Computed values

* Ge₅Sn in P3m1: PET-OMat-S (machine-learned potential) conventional cell volume (6 atoms) 156.3 Å³
* PbSnZnSe3 in I4mm: WC volume of the conventional unit cell 304.8 Å³, number of atoms in the cell 12
* Mo₃NbRu₄ in P-6m2: PBEsol cell volume (Z = 1) 116.5 Å³
* HfNb2O7 in Pnna: r2SCAN+rVV10 cell volume 486.0 Å³, number of formula units Z 4
* Fe₂H₁₂Mg₅ in Cm: r2SCAN unit cell volume 312.4 Å³, number of atoms in the cell 38, volume per atom 8.220 Å³
* Ta4MoS10 in Cmcm: r2SCAN+rVV10 unit cell volume (Z = 4) 1150 Å³
* Li₂O₆SbTa in R3: PET-OMat-S (machine-learned potential) unit-cell volume (hexagonal axes) 322.3 Å³, number of formula units Z 3
* Al₃GeMn in Pmm2: r2SCAN unit cell volume (Z = 4) 333.2 Å³
* PtRhScY in P4mm: PET-OMAD-S (machine-learned potential) unit cell volume (4 atoms) 73.08 Å³
* zinc-blende CdTe in F-43m: PBEsol+D3(BJ) unit cell volume (Z = 4) 263.8 Å³, volume per atom 32.97 Å³
* α-tantalum hemicarbide: PET-OMat-S (machine-learned potential) volume of the conventional unit cell 41.81 Å³, number of atoms in the cell 3
* CdTe₂Zn in Cm: bond-order (force field) unit cell volume 489.5 Å³, number of formula units Z 4